Simulation summary

r²SCAN+rVV10 gives Cd(0001)/In₂O₃(0001) (corundum type) (remark: this method failed a lab check: a work of adhesion's change between two substrates) a work of separation of 1.11 J/m², a work of adhesion (at most twice the metal's surface energy) of 0.92 J/m² and a contact angle of 0 degrees. r²SCAN+rVV10 with HSE06 band edges gives h-YInO₃(11-20) deposited on rhombohedral SrCN₂(01-12) a valence offset (film less substrate) of -1.05 eV and a conduction offset (film less substrate) of -1.88 eV. r²SCAN+D3(BJ) gives a sheet of barium vanadium fluoride BaV₂F₁₂ in P1, no. 1 (1 layer) a cleavage energy of 0.14 J/m2. r²SCAN+rVV10 predicts that V3Te2Se in C2/m has a net moment of 0.00 μB/atom.